Simulation summary

Q: What does r2SCAN give for Gd2PuO6 (Immm)?
A: The crystallographic density D_x is 9.40 g/cc and the cohesive energy per atom is 6.46 eV atom⁻¹.